Computed values

Li7GaCr6O14 in R-3, #148 by r²SCAN+U → total magnetic moment per atom 0.00 μB per atom
ordered FeTaTe0.5Se2.5 in Pm, #6 by r2SCAN (remark: not the ground state; doubtful: it includes the strain energy of another functional's geometry) → enthalpy of formation -0.62 eV atom⁻¹
Li2PbSnO4 in P-6m2 by MACE-MPA-0 (machine-learned potential) → atomic volume 14.6 A^3/atom
RhPt3 in Cmmm by r2SCAN → Rh-site V_zz 1.25 ×10²¹ V/m², asymmetry parameter of the electric field gradient at Rh 0.44
double perovskite Ca3WO6, point defect Li_Ca, lattice site 2a (0 0 0), growth environment most favourable for its incorporation by r²SCAN with HSE06 band edges (remark: further charges may be stable) → E_form (E_F at midgap) 0.29 eV
Bi2GeTe4 in R-3m, #166, point defect V_Bi^×, Bi-rich growth conditions by r²SCAN+rVV10 → defect formation energy without geometry optimisation 2.53 eV
(11-20)-oriented La3AgSiS7 surface in P63, #173, terminated by half a layer of Ag2Si2S2, with S beneath, from the bulk band edges by r2SCAN → surface electron affinity (EA) 3.61 eV
K2ScAlO4 in I-4, #82 by r²SCAN shifted to the HSE06 gap → refractive index perpendicular to the c axis at 589 nm 1.69, n_c(589 nm) 1.67
Cu5Zn in C2/m, #12 by r2SCAN → bandwidth of hyperbolic dispersion 0.00 eV, mean ε2 over 800–2500 nm (interband only, no Drude term) 8.8
K2Mo2O7 in P-1 by r2SCAN → distance to the convex hull 0.0 meV/atom, cohesive energy per atom 5.24 eV atom⁻¹, mass per unit volume 3.61 g/cm^3
Th2SiH2S in P-6m2 by r2SCAN → modulus of rigidity 58 GPa, Young's modulus 147 GPa
Sn4SbTe2Se in P2/m, #10 by r²SCAN+rVV10 → atomic volume 29.4 A^3/atom
Li3Ho3ZrS8 in R-3m, #166 by r2SCAN (remark: 4f levels left out) → distance to the convex hull 0.0 meV/atom, mass per unit volume 4.52 g/cm^3
La4Si2O in I4/mmm, #139 by vdW-DF → electronic density of states near the Fermi level (within about 0.2 eV) 1.007 states/eV per atom
La8Ag2Al in C2/m, #12 by r2SCAN → Drude plasma frequency 2.44 eV, RMS Fermi velocity 2.95 ×10⁵ m/s, product of resistivity and mean free path 25.7 ×10⁻¹⁶ Ω m², lowest plasma frequency ω_p 2.22 eV, ω_p,max 2.59 eV, ρλ product along the best axis 22.0 ×10⁻¹⁶ Ω m²
YCuAl in Pnma by r2SCAN → Al-site V_zz 1.47 ×10²¹ V/m², asymmetry parameter of the electric field gradient at Al 0.20, abs(C_Q) for Al 5.22 MHz, max. NQR freq. (Al) 1.55 MHz